Calculations on Cu2CdSiSe4 (#121) with PBE0 yield a computed minimum vertical band gap of 2.154 eV and a median ħω of optical transitions of 6.405 eV.

With HSE06, we obtain for CaRhNiGe2 (I-4m2) a density of states N(E) averaged over approximately E_F ± 0.2 eV of 0.423 states/eV per atom.

With PBEsol, we obtain for Ca5Mg (#12) a heat of formation of -0.01 eV per atom.

Calculations on NaMn2CrF8 (#65) with HSE06 yield a computed band gap of 3.94 eV.

With r²SCAN, we obtain for TiNb4N10 (P4/mmm) a heat of formation of -0.89 eV per atom.

Calculations on TlTbP2Se6 (P21) with r2SCAN+rVV10 and r2SCAN yield a strongest infrared line wavenumber of 426 cm-1, an integrated molar absorption coefficient of the strongest IR band of 316 km/mol, a total infrared intensity of 1767 km/mol and a maximum polar LO phonon wavenumber of 507 cm-1.

Calculations on SnTaS2(10-11) surface (#194) (outermost layer half a layer of Sn, subsurface S) with r²SCAN yield an isotropic surface stress f (tensile positive) of 0.0 N/m.

With r²SCAN, we obtain for NiAuSe2 (#11) a largest on-site spin moment (sphere-integrated) of 0.81 Bohr magnetons.

With r2SCAN+rVV10, we obtain for CsLiScBr5 (C2/c) a cell volume per atom of 32.9 Å³/atom.

With r2SCAN+SOC, we obtain for the (10-10) surface of MgAu2Ga (P63/mmc) (7.6 Å film) a vacuum work function of 4.42 eV.

Calculations on ZrCrB4 (#55) with r²SCAN yield an occupation n_4d per Zr atom of 2.9, a zirconium 4d band centre (filled states only, Fermi level at zero) of -4.15 eV, an occupation n_3d per Cr atom of 5.1, a chromium 3d band centre (filled states only, Fermi level at zero) of -2.98 eV, an occupation n_2p per B atom of 2.5 and a boron 2p band centre (filled states only, Fermi level at zero) of -5.41 eV.

With r2SCAN+rVV10 shifted to the HSE06 gap, we obtain for Ba2Sr2Bi2O (#139) a computed offset of the absorption onset above the band gap of 0.02 eV, a lowest photon energy with direct absorption coefficient α_dir ≥ 10 μm⁻¹ of 2.23 eV, a direct optical absorption coefficient α at λ = 589 nm of 8.3 per μm and an ideal PCE at 0.5 μm absorber thickness (direct transitions only) of 30.0 %.

With r2SCAN with HSE06 band edges, we obtain for substitutional promethium on the strontium site (Pm_Sr) in SrZnAsF (#129) (optimal growth conditions for forming the defect) (remark: further charges may be stable) an energy of defect formation with the Fermi level at the gap centre of 0.34 eV.

With r²SCAN, we obtain for NiAl2ZrN4 (#7) a ρ_calc of 4.98 g/cc, an energy relative to the most stable decomposition products of 93 meV per atom and an E_coh of 5.84 eV per atom.

Calculations on C12H9AuCl3N3 (P-1) with r2SCAN+rVV10 yield an electron effective mass m_e* along the a direction of 0.45 m_e and a m_e* at 17° from c of 34 m_e.

Calculations on LiAg2PbF8 (#1) with r²SCAN yield a minimum lithium–fluorine bond distance d_min of 1.88 Å, a minimum silver–fluorine bond distance d_min of 2.04 Å and a minimum lead–fluorine bond distance d_min of 2.12 Å.